Computed values

crystal & symmetry & system & experiment & functional & result \\
\hline
dihafnium silicide (Hf2Si) & I4/mcm & - & - & DFT (PBEsol) & lowest zone-centre optic mode frequency (negative when imaginary) 108.2 cm-1; orientation-averaged linear thermal expansion coefficient αL(300 K) 6.888 ×10⁻⁶ K⁻¹; CTE perpendicular to c at 300 K 5.487 ×10⁻⁶ K⁻¹; linear expansion coefficient α∥c at 300 K 9.689 ×10⁻⁶ K⁻¹; Grüneisen γ(300 K) 1.467; constant-pressure heat capacity at 300 K 70.29 J/(mol K) \\
CaMg2Bi2 & P-3m1 & P = 1 GPa & - & DFT (PBEsol) & lowest zone-centre optic mode frequency (negative when imaginary) 58.12 cm-1; orientation-averaged linear thermal expansion coefficient αL(300 K) 13.88 ×10⁻⁶ K⁻¹; CTE perpendicular to c at 300 K 12.29 ×10⁻⁶ K⁻¹; linear expansion coefficient α∥c at 300 K 17.07 ×10⁻⁶ K⁻¹; Grüneisen γ(300 K) 1.280; constant-pressure heat capacity at 300 K 120.95 J/(mol K) \\
BeTaSi & P63/mmc & - & - & DFT (PBEsol) & lowest zone-centre optic mode frequency (negative when imaginary) 112.9 cm-1; orientation-averaged linear thermal expansion coefficient αL(300 K) 7.899 ×10⁻⁶ K⁻¹; Grüneisen γ(300 K) 1.758; constant-pressure heat capacity at 300 K 59.43 J/(mol K); S(298.15 K) 65.40 J/(mol K) \\
CaRh2P2 & I4/mmm & - & - & PET-OMAD-S (machine-learned potential) & lowest zone-centre optic mode frequency (negative when imaginary) 110.5 cm-1; orientation-averaged linear thermal expansion coefficient αL(300 K) 11.63 ×10⁻⁶ K⁻¹; Grüneisen γ(300 K) 1.992; constant-pressure heat capacity at 300 K 115.10 J/(mol K); S(298.15 K) 136.10 J/(mol K) \\
fluorite calcium fluoride (CaF2) & - & - & linear thermal expansion coefficient 19.5 10⁻⁶/K, Grüneisen parameter 1.833 (fluorite, 298 K, pulse ultrasonic), heat capacity 67.03 J/(mol K), standard entropy 68.87 J/(mol K) (fluorite, 298.15 K) & DFT (PBEsol) & lowest zone-centre optic mode frequency (negative when imaginary) 254.0 cm-1; orientation-averaged linear thermal expansion coefficient αL(300 K) 18.50 ×10⁻⁶ K⁻¹; Grüneisen γ(300 K) 1.786; constant-pressure heat capacity at 300 K 67.59 J/(mol K); S(298.15 K) 69.18 J/(mol K) \\
ordered Mg0.5Hg0.5Se & P3m1 & - & - & DFT (PBEsol) & lowest zone-centre optic mode frequency (negative when imaginary) 31.41 cm-1; orientation-averaged linear thermal expansion coefficient αL(300 K) 2.075 ×10⁻⁶ K⁻¹; CTE perpendicular to c at 300 K 2.534 ×10⁻⁶ K⁻¹; linear expansion coefficient α∥c at 300 K 1.158 ×10⁻⁶ K⁻¹; Grüneisen γ(300 K) 0.213; constant-pressure heat capacity at 300 K 47.38 J/(mol K) \\
PtCuAl2 & P-6m2 & - & - & PET-OMAD-S (machine-learned potential) & lowest zone-centre optic mode frequency (negative when imaginary) 87.09 cm-1; orientation-averaged linear thermal expansion coefficient αL(300 K) 13.59 ×10⁻⁶ K⁻¹; CTE perpendicular to c at 300 K 12.17 ×10⁻⁶ K⁻¹; linear expansion coefficient α∥c at 300 K 16.43 ×10⁻⁶ K⁻¹; Grüneisen γ(300 K) 1.856; constant-pressure heat capacity at 300 K 94.36 J/(mol K) \\
SiSn & Imm2 & - & - & DFT (PBEsol) & lowest zone-centre optic mode frequency (negative when imaginary) 61.94 cm-1; orientation-averaged linear thermal expansion coefficient αL(300 K) 3.820 ×10⁻⁶ K⁻¹; Grüneisen γ(300 K) 0.489; constant-pressure heat capacity at 300 K 44.92 J/(mol K); S(298.15 K) 64.40 J/(mol K) \\